First-principles data

Formula  Symmetry  System  Functional  Result
rhombohedral LiAgPb2Cl6  R3  -  HSE06+BSE  E_b^exc of the direct-exciton ground state 0.994 eV; E_opt (first bright exciton) 3.742 eV; refractive index n at 589 nm with electron-hole interaction 2.158
rhombohedral COTe  R3m  -  HSE06+BSE  E_b^exc of the direct-exciton ground state 2.812 eV; E_opt (first bright exciton) 3.289 eV
cubic KMnCl3 (potassium manganese chloride)  Pm-3m  -3% biaxial strain in the (111) plane  G0W0+BSE  E_b^exc of the direct-exciton ground state 1.132 eV; E_opt (first bright exciton) 5.664 eV; refractive index n at 589 nm with electron-hole interaction 1.722
dehydroxylated pyrophyllite (Al2Si4O11)  P-1  -  G0W0+BSE  E_b^exc of the direct-exciton ground state 1.336 eV; E_opt (first bright exciton) 6.102 eV; refractive index n at 589 nm with electron-hole interaction 1.550